With r²SCAN, we obtain for Fe2Ni7 in P-62m, No. 189 an interband ε2 (3 eV) of 14 and an interband ε2 (5 eV) of 5.3.

Calculations on the (0001) Ti(CO3)2 surface in P-3, No. 147 with HSE06, as a correction to r²SCAN+rVV10 yield a surface ionisation energy by HSE06 at the most stable face of 8.95 eV and a surface electron affinity by HSE06 of 5.01 eV.

With r²SCAN, we obtain for Nb4C2SbP in P-6m2, No. 187 a unscreened plasma energy of free electrons of 4.53 eV, a least unscreened plasma energy over polarisations of 4.43 eV, a lowest plasmon of 20.82 eV, a sunlight absorbed by an opaque piece of 41 %, a daylight through a 10 nm film of 20 % and a width of hyperbolic range of 0.00 eV.

With r²SCAN, we obtain for Ti5Ga2Sb in I4/mcm, No. 140 a magnetisation of 0.16 T and a spin polarisation at Fermi level of -9 %.

Calculations on U2PtSi2 in C2/m with r²SCAN yield a sizes of spin moments (with spin-orbit coupling, U) of 1.17 μB.

Calculations on the point defect H_i in benitoite-type KMgP3O9 with DD-RSH-CAM yield a transition level above valence band (+1/-1) of 6.18 eV and a transition level below conduction band (+1/-1) of 3.94 eV.

With HSE, we obtain for the (10-2) surface of YScTe3 in P21/m (ending in Te over Te and Sc, from the bulk band edges) a surface ionization energy of 5.60 eV.

Calculations on Co3IrPt4 in Pmma, No. 51 with r²SCAN yield a plasma frequency of 3.68 eV, a rms Fermi velocity of 3.01 ×10⁵ m/s, a resistivity times mean free path of 12.8 ×10⁻¹⁶ Ω m², a lowest plasma frequency of 2.65 eV, a highest plasma frequency of 4.71 eV and a resistivity times mean free path along best axis of 8.73 ×10⁻¹⁶ Ω m².

With r²SCAN, we obtain for KZnBe3F9 in P-6c2, No. 188 an energy above hull of 0.0 meV/atom, a cohesive energy of 4.82 eV/atom and a density of 2.79 g/cm³.

With TM, we obtain for Al2CO in P-4m2, No. 115 (+2% biaxial strain in the (001) plane) an energy relative to the unstrained cell of 5.813 meV/atom and a mean in-plane stress, positive in tension of 4.162 GPa.

With r²SCAN + SOC, we obtain for AgHg2InS4 in Cm, No. 8 (remark: The undoped crystal's own electrons and holes change the coefficient by 10 μV/K or more up to 10¹⁹ per cm³ at 300 K, up to 10²⁰ at 600 K and up to 10²⁰ at 900 K, and the second set's often at heavier doping and lower temperature too. Those values, of which some even have their sign reversed, hang on the gap, and on giving electrons and holes the same relaxation time. r2SCAN usually makes a gap too narrow. HSE06 gives these bands a gap of 0.68 eV) a undoped conductivity over relaxation time (third, 300 K) of 0.20 ×10¹⁸ per Ω m s, a undoped conductivity over relaxation time (third, 600 K) of 0.99 ×10¹⁸ per Ω m s and a undoped conductivity over relaxation time (third, 900 K) of 2.2 ×10¹⁸ per Ω m s.

With a dielectric-dependent hybrid + SOC, we obtain for the β-AlInxGa1−xO3 (x = 0.25)–β-Ga2O3 heterointerface (substrate: β-Al0.25Ga1.75O3(001)) (remark: this method failed a lab check: barrier for holes) a hole barrier from the first layer into the second of -0.133 eV.